Simulation summary

compound & space group & functional & result \\
\hline
PbSnSSe & Pmm2 & SevenNet-l3i5 (machine-learned potential) & unit cell volume (4 atoms) 113.0 Å³ \\
Ag3NO3Se & R3c & DFT-PBEsol & volume of the unit cell (hexagonal axes) 704.1 Å³; number of atoms in the cell 48; volume per atom 14.67 Å³ \\
triclinic CaCO3 & P-1, triclinic & DFT-r2SCAN & unit cell volume 119.9 Å³; number of atoms in the cell 10 \\
rhombohedral AlVO3 & R3c, rhombohedral & DFT-HSE06 & unit-cell volume (hexagonal axes) 278.4 Å³; number of formula units Z 6; volume per atom 9.280 Å³ \\
monoclinic HfTi2NiSi4 & Pm, monoclinic & DFT-PBEsol & volume of the conventional unit cell 118.3 Å³; number of atoms in the cell 8 \\
cubic ZrO2 & Fm-3m & DFT (LDA) & unit cell volume 126.8 Å³; number of formula units Z 4 \\
trigonal Cs2SnAs2O6 & P-3m1, trigonal & r2SCAN+rVV10 & unit cell volume (11 atoms) 195.9 Å³; volume per atom 17.81 Å³ \\
orthorhombic ordered NbAs0.5P0.5 & Pmc21, orthorhombic & DFT-PBEsol & conventional cell volume 133.3 Å³; number of atoms in the cell 8 \\
rhombohedral YZnPS & R-3m, rhombohedral & r2SCAN+D3(BJ) & unit-cell volume (hexagonal axes) 519.3 Å³; number of atoms in the cell 24 \\
Li2PtIn & F-43m & DFT-PBEsol & unit cell volume (Z = 4) 248.8 Å³ \\
Y3ScO6 & Ia-3 & DFT-r2SCAN & cell volume V (80 atoms) 1132 Å³; volume per atom 14.15 Å³ \\
Cu9CoSb2 & P-3m1 & DFT-PBEsol & conventional cell volume (Z = 1) 158.0 Å³ \\